{"formula": "tetragonal LaMgSi2", "sg": "No. 141", "xc": "DFT (r2SCAN)", "unscreened Drude plasma energy [eV]": 3.10, "smallest principal value of unscreened ħω_p [eV]": 2.07, "lowest plasmon excitation energy [eV]": 14.45, "solar absorptance of an opaque sample [%]": 46, "visible light transmission (VLT) through a 10 nm film [%]": 23, "width of the hyperbolic frequency range [eV]": 0.00}